First-principles data

At the DFT-r2SCAN level, CaAs2 (Pnma, no. 62) shows a resistivity times mean free path along worst axis of 647 ×10⁻¹⁶ Ω m². According to DFT-r2SCAN, Zn2Tm (Imma, no. 74) has a states at the Fermi level per eV per atom of its element (Tm 5d) of 0.91 and a states at the Fermi level per eV per atom of its element (Zn 3d) of 0.012. According to DFT-r2SCAN, RhScSb2 (P-3m1, no. 164) has a shear modulus of 48.7 GPa, a Young's modulus of 126 GPa, a Poisson ratio of 0.30, a density of 7.32 g/cm³, a hydrostatic bulk modulus of 104 GPa and a universal anisotropy index of 0.52. At the DFT-HSE06 level, ZrSiTe (zirconium silicon telluride) (P4/nmm, no. 129) shows a calculated band gap with spin-orbit coupling of 0.00 eV. According to DFT-r2SCAN, a (100) slab of UCuKS3 (Cmcm, no. 63) (UCuKS3 termination above UCuKS3) has a tensile surface stress averaged over directions of -0.2 N/m. According to r²SCAN+rVV10, Pt2GeBi3 (Pm, no. 6) has an elastic constant (C46) of 1.5 GPa. At the TM level, Mn2RuV (P4/mmm, no. 123) (remark: not the ground state; doubtful) shows an energy of formation of -0.02 eV/atom. At the DFT-r2SCAN level, Ga4YCa (P6/mmm, no. 191) shows a states at the Fermi level of 0.24 per eV per atom.